the Pd-Pt-Ag compound Pd4Pt3Ag in C2/m, No. 12 was studied in r2SCAN + SOC, where its orbital magnetic moment of silver with spins along the b axis equals 0.000 μ_B.
Within r2SCAN + SOC, the sodium copper manganese selenide Na2Cu2MnSe4 in C2/m, No. 12 is found to have an orbital magnetic moment of copper with spins along the b axis of -0.001 μ_B.